| formula | symmetry | system | functional | calculated energy gap [eV] | expt. |
|---|---|---|---|---|---|
| ScxBi1−xVO4 (x = 0.375) | I4_1/amd | random solid solution | HSE06 | 3.98 | - |
| Sr6CaMn4O13 | P2_1 | - | HSE06 | 3.63 | - |
| Ba2NiIrO6 | Fm-3m | - | HSE06 | 1.94 | - |
| Li4Sr4As3P | Pm | at 1 GPa | HSE03 | 1.55 | - |
| CaZrAs2 | R-3m | - | HSE06 | 0.00 | - |
| CaO3 | Aea2 | under biaxial strain of +1% in the (001) plane | HSE06 | 4.65 | - |
| Mg4B6O12S | I-43m | - | HSE06 | 7.31 | - |
| BaxCa1−xO (x = 0.108) | Fm-3m | random solid solution | HSE06 | 4.71 | - |
| Li4Zn(PO4)2 | P21/c | - | HSE06 | 6.83 | - |
| Ca3AtO6 | R-3 | - | r2SCAN | 0.00 | - |
| NaAuTe | F-43m | - | HSEsol | 0.00 | - |
| Cs4RbBr5 | Immm | - | HSE06 | 5.53 | - |
| Sr2PdAu4Ga3 | P-4m2 | - | r2SCAN | 0.00 | - |
| LaPtGe | Fdd2 | - | HSE06 | 0.00 | LaPtGe (tI12 (LaPtSi type), I41md): band gap = 0 eV (a metal, no gap) |
| Zr3Ta6BC2 | C2/m | - | HSE12s | 0.00 | - |
| Cs2Li2NpSe4 | C2/m | - | HSE06 | 2.16 | - |